Crystal; Space group; Method; Result
VSb2; I4/mcm; r2SCAN+D4; "cell volume V 252.4 Å³; number of formula units Z 4"
monoclinic ThC2; -; OFR2; "cell volume V 183.7 Å³; number of atoms in the cell 12"
Nb2Pt; I4/mcm; MACE-MPA-0 (machine-learned potential); "cell volume V 214.2 Å³; number of atoms in the cell 12"
MgTe; F-43m; PBEsol; cell volume V (8 atoms) 267.0 Å³
Ti6GaC5Sb; P21/m; r²SCAN; cell volume V (Z = 2) 318.5 Å³
Fr3HBrCl; C2/m; PET-MAD-S 1.6+D3(BJ) (machine-learned potential); "cell volume V 967.5 Å³; number of atoms in the cell 24; volume per atom 40.31 Å³"
Y2Rh6B; Fm-3m; r²SCAN; cell volume V (Z = 4) 544.7 Å³
Cs3TlTeS; Pmn21; optB86b-vdW; "cell volume V 481.8 Å³; number of formula units Z 2"